We ran r2SCAN+rVV10 on a delafossite PtCoO2(01-12)/tetragonal AlInAs2(100) [zincblende (110)] stack and found that its shortest film–substrate distance is 1.87 Å and its interface dipole potential step ΔV is 0.81 eV. We ran r2SCAN+rVV10 on the (10-1) surface plane of monoclinic SnTe5 (space group P2/m) and found that its γ_surf is 0.37 J m-2.